Calculated properties

With r²SCAN, we obtain for orthorhombic Mg2Pd2In (#43) a Pd 4d PDOS at E_F (states/eV/Pd atom) of 0.24, an In 5s PDOS at E_F (states/eV/In atom) of 0.072 and an In 5p PDOS at E_F (states/eV/In atom) of 0.71.
With r2SCAN+rVV10, we obtain for tetragonal La5ZnSe4 (#87) a La 5d PDOS at E_F (states/eV/La atom) of 0.66, a La 4f PDOS at E_F (states/eV/La atom) of 0.12, a Zn 3d PDOS at E_F (states/eV/Zn atom) of 0.010 and a Se 4p PDOS at E_F (states/eV/Se atom) of 0.066.
With r²SCAN, we obtain for tetragonal Sr5AuIn4 (#123) a Sr 4d PDOS at E_F (states/eV/Sr atom) of 0.47, an Au 5d PDOS at E_F (states/eV/Au atom) of 0.040, an In 5s PDOS at E_F (states/eV/In atom) of 0.043 and an In 5p PDOS at E_F (states/eV/In atom) of 0.61.
Calculations on tetragonal Ni2AuGa2 (#127) with r²SCAN yield a Ni 3d PDOS at E_F (states/eV/Ni atom) of 0.57, an Au 5d PDOS at E_F (states/eV/Au atom) of 0.077, a Ga 4s PDOS at E_F (states/eV/Ga atom) of 0.037 and a Ga 4p PDOS at E_F (states/eV/Ga atom) of 0.26.